DFT results

InGa2PBi2 (I-4m2, #119); DFT (LDA); volume per atom 28 Å³/atom